Calculated properties

Q: What does r²SCAN give for the (10-11) facet of HfZrCN in #160 (terminated by a half-occupied layer of N, with Hf beneath and, on the other side, terminated by a half-occupied layer of N, with Zr beneath)?
A: The mean specific surface energy is 2.62 J/m2 and the mean tensile surface stress averaged over in-plane directions is -0.2 N/m.

Task: estimate the r²SCAN result for the (0 0 1) facet of CaPdAgGe₂ in #119 (terminated by a half-occupied layer of Ge, with Ca beneath and, on the other side, terminated by a half-occupied layer of Ge, with PdAg beneath).
Answer: mean specific surface energy 1.06 J/m2 and mean tensile surface stress averaged over in-plane directions 0.6 N/m

Task: estimate the r²SCAN result for the (0 0 1) facet of Bi₃RuO₇ in #20 (Bi₂O₃-terminated, with 2 O beneath and, on the other side, terminated by 2 O, with BiRu beneath).
Answer: mean specific surface energy 0.53 J/m2 and mean tensile surface stress averaged over in-plane directions 0.2 N/m

Task: estimate the r²SCAN result for the (1 1 0) facet of VAu₅ in #65 (Au-terminated, with V beneath and, on the other side, Au-terminated, with Au and Au beneath).
Answer: mean specific surface energy 1.17 J/m2 and mean tensile surface stress averaged over in-plane directions 1.6 N/m